[PET-OMAD-S (machine-learned potential)] HfZrN2 in P-6m2: unit-cell volume = 46.13 Å³, number of atoms in the cell = 4